Computed values

[HSE06+D3(BJ)] C₃H₁₂AlN (R3m): unit-cell volume (hexagonal axes) = 474.8 Å³, number of atoms in the cell = 51
[DFT (PBEsol)] Fe₃Mn₁₃ (Amm2) (remark: doubtful): unit-cell volume (Z = 2) = 337.3 Å³
[r2SCAN meta-GGA] monoclinic MoO2 (P21/c): unit-cell volume (12 atoms) = 131.9 Å³
[PET-OMAD-S (machine-learned potential)] Sn4SSe3 (P4/mmm): unit-cell volume (8 atoms) = 205.3 Å³
[r2SCAN meta-GGA] rubidium ferrite (I4̄2d): unit-cell volume (Z = 4) = 268.5 Å³
[PET-OMAD-S (machine-learned potential)] InScRb₂I₂Br₄ (P1̄): cell volume V = 376.1 Å³, number of atoms in the cell = 10, volume per atom = 37.61 Å³
[r2SCAN+D3(BJ)] boron monoselenide (R3̄m): unit cell volume (hexagonal axes, Z = 6) = 194.1 Å³
[r2SCAN+D3(BJ)-ATM] Li2MgBr2Cl2 (Cmmm): conventional cell volume (Z = 2) = 293.6 Å³